crystal  symmetry  system  theory  result
Ba2Cu6P3  P-6m2  -  r2SCAN+rVV10  shear modulus μ 30 GPa; elastic modulus (E) 81 GPa
Cd3SeTe2  Immm  -  DFT (PBEsol)  density of electronic states g(E) within roughly 0.2 eV on either side of the Fermi level 0.365 states/eV per atom
tetragonal Ag$_{2}$NiAu  P4/mmm  external pressure of 4.5 GPa  hybrid DFT (HSE06)  calculated energy band gap 0.00 eV
tetragonal Pt$_{5}$Sn$_{2}$  P4/mmm  -  DFT-LDA  calculated energy band gap 0.00 eV